Simulation summary

tetragonal Al2KRbSi2 (P4mm); MACE-MPA-0 (machine-learned potential); minimum optical phonon frequency ω_min at the Γ point (imaginary modes negative): 77.08 cm-1
orthorhombic As3Ga2N3Sb4 (Pmm2); DFT-PBEsol; minimum optical phonon frequency ω_min at the Γ point (imaginary modes negative): -269.3 cm-1
PdAlTe4 (C2/m), -2.4% biaxial strain in the (001) plane, other dimensions held; DFT-PBEsol; minimum optical phonon frequency ω_min at the Γ point (imaginary modes negative): 61.46 cm-1
trigonal Ag3RbTe2 (P-3m1), +0.8% biaxial strain in the (0001) plane; r2SCAN+D4; minimum optical phonon frequency ω_min at the Γ point (imaginary modes negative): 35.27 cm-1; average ε_∞: 5.329; isotropically averaged refractive index n(λ → ∞): 2.308; signed birefringence (n_ε − n_ω): -0.127
rhombohedral OV (R-3m); LDA+SOC; minimum optical phonon frequency ω_min at the Γ point (imaginary modes negative): 279.5 cm-1
monoclinic BiSbSe2Te (P21/m); HSE06+D3(BJ); minimum optical phonon frequency ω_min at the Γ point (imaginary modes negative): 42.16 cm-1
Al2AsSb (P3m1); DFT (LDA); minimum optical phonon frequency ω_min at the Γ point (imaginary modes negative): 56.85 cm-1
monoclinic ClNO (P21/c), at 6 GPa; r2SCAN+D3(BJ); minimum optical phonon frequency ω_min at the Γ point (imaginary modes negative): 69.83 cm-1